formula & space group & method & lowest zone-center optical phonon frequency (negative if imaginary) [cm-1] & average electronic part of the relative permittivity & orientation-averaged phonon thermal conductivity at room temperature [W m-1 K-1] & phonon thermal conductivity perpendicular to the c-axis at room temperature [W m-1 K-1] & κL along the c axis at room temperature [W m-1 K-1] & average lattice thermal conductivity of the isotopically pure crystal at room temperature [W m-1 K-1] \\
\hline
Rb2LiOCl & P4/mmm & DFT (PBEsol) & 41.84 & 2.928 & 3.812 & 1.303 & 8.830 & 3.984 \\